Within r²SCAN+rVV10, NbPdTe4 [P4/mcc] is found to have a volume of the conventional unit cell (12 atoms) of 303.5 Å³.

downeyite (SeO₂) was studied in PET-OMat (a learned potential that was trained on PBE), at its own relaxed structure and not DFT's, where its volume of the unit cell (Z = 8) equals 397.0 Å³.

orthorhombic La₂Pd₃Au₄ [Fmmm, no. 69] was studied in PET-OMat-S (machine-learned potential), where its volume of the unit cell (36 atoms) equals 734.8 Å³ and its volume per atom equals 20.41 Å³.

hexagonal CaZnGa [P-6m2, no. 187] was studied in r2SCAN, where its unit-cell volume equals 63.42 Å³, its number of atoms in the cell equals 3 and its volume per atom equals 21.14 Å³.

trigonal Li₂ThBi₂ [P-3m1, no. 164] was studied in PBEsol, where its unit cell volume equals 137.9 Å³ and its number of formula units Z equals 1.

orthorhombic Zn₇Se₆Te [Imm2, no. 44] was studied in PBEsol, where its volume of the unit cell (28 atoms) equals 646.6 Å³ and its volume per atom equals 23.09 Å³.

monoclinic BiSbSe₃ [Cm, no. 8] was studied in PET-OMat-S+D3(BJ) (machine-learned potential), where its volume of the conventional unit cell equals 821.5 Å³, its number of formula units Z equals 6 and its volume per atom equals 27.38 Å³.

Within r²SCAN+rVV10, cubic Dy₃InC [Pm-3m, no. 221] is found to have a cell volume V (Z = 1) of 116.8 Å³ and a volume per atom of 23.36 Å³.

Within r²SCAN+rVV10, rhombohedral MnCoAsF [R-3m, no. 166] is found to have a unit cell volume (hexagonal axes, Z = 6) of 378.5 Å³.

CaZr2Pd9 [P4/mmm] was studied in r2SCAN, where its cell volume V (12 atoms) equals 196.1 Å³.

Li2PdAg [Fm-3m] was studied in PET-MAD-S 1.6 (machine-learned potential), where its unit cell volume equals 224.1 Å³ and its number of atoms in the cell equals 16.

orthorhombic TiSbSe [Immm, no. 71] was studied in r2SCAN, where its cell volume (12 atoms) equals 254.3 Å³.

tetragonal Tm₅Cd₃ [P4/mmm, no. 123] was studied in r2SCAN, where its cell volume (Z = 1) equals 211.2 Å³.

Within r2SCAN, orthorhombic Th(CN₂)₂ [Fddd, no. 70] is found to have a volume of the conventional unit cell of 735.8 Å³ and a number of atoms in the cell of 56.

hexagonal SrMgAl₄ [P6/mmm, no. 191] was studied in PBEsol, where its unit cell volume equals 131.7 Å³, its number of atoms in the cell equals 6 and its volume per atom equals 21.94 Å³.

trigonal ZrTiN₂ [P3m1, no. 156] was studied in LDA, where its unit cell volume equals 124.1 Å³ and its number of formula units Z equals 3.

orthorhombic Ta₂Fe₂Ir₃Rh [Fmmm, no. 69] was studied in MACE-MPA-0 (machine-learned potential), where its unit cell volume equals 460.8 Å³ and its number of formula units Z equals 4.

tetragonal MgGeS₂ [P4/mmm, no. 123] was studied in PBEsol, where its unit cell volume (4 atoms) equals 72.93 Å³.

Within PBE, orthorhombic TaSbO₅ [Amm2, no. 38] is found to have a unit cell volume (Z = 2) of 197.9 Å³ and a volume per atom of 14.14 Å³.

Within r2SCAN, trigonal Ni₂CuMg₃ [P-3m1, no. 164] is found to have a unit cell volume of 85.05 Å³ and a number of formula units Z of 1.

rhombohedral ScIn₂AlO₆ [R3, no. 146] was studied in PBEsol, where its cell volume V (hexagonal axes) equals 340.0 Å³ and its number of atoms in the cell equals 30.

Within r2SCAN, monoclinic U₂TiC₂ [C2/m, no. 12] is found to have a cell volume (Z = 4) of 276.4 Å³.

orthorhombic In₃GaP₂As₂ [Amm2, no. 38] was studied in r2SCAN, where its volume of the unit cell equals 410.2 Å³, its number of formula units Z equals 2 and its volume per atom equals 25.64 Å³.

monoclinic Rh₃Si₂ [C2/m, no. 12] was studied in r2SCAN, where its volume of the conventional unit cell (10 atoms) equals 137.8 Å³.